First-principles data

## Fe4N (iron nitride) [P-43m]
PBE results
remark: another spin order may be lower
net magnetic moment: 8.7 μB per formula unit

## Li5FePd6 intermetallic [Immm]
r²SCAN results
remark: the magnetic order is undecided
net magnetic moment: 4.05 μB per formula unit

## Hf4CdB6Bi [P3m1]
PBEsol results
net magnetic moment: 0.00 μB per formula unit

## Mn2CoPt intermetallic [Fm-3m]
r²SCAN results
net magnetic moment: 9.07 μB per formula unit

## CsYHf2Te6 (cesium yttrium hafnium telluride) [Cmc21]
r²SCAN+rVV10 results
net magnetic moment: 0.00 μB per formula unit

## YMn2Al2 intermetallic [I4/mmm]
r²SCAN results
net magnetic moment: 0.00 μB per formula unit

## La2NiGeO6 [P21/c]
r²SCAN+U results
net magnetic moment: 0.00 μB per formula unit

## MnGaO3F [Imma]
r²SCAN+U+rVV10 results
net magnetic moment: 0.00 μB per formula unit

## full-Heusler VRu2Si
r²SCAN-L results
remark: not the ground state
net magnetic moment: 1.00 μB per formula unit

## YAuO2 [R-3m]
r²SCAN results
net magnetic moment: 0.00 μB per formula unit

## FeIrMnGa intermetallic [F-43m]
HSE06 results
remark: other calculations of this phase find no net moment
net magnetic moment: 8.10 μB per formula unit

## Sc3MgFe2Si4 [Cm]
r²SCAN results
net magnetic moment: 0.19 μB per formula unit

## SiS2 [Pa-3]
rev-vdW-DF2 results
net magnetic moment: 0.00 μB per formula unit

## GdIn3O6 [I212121]
r²SCAN results
net magnetic moment: 0.00 μB per formula unit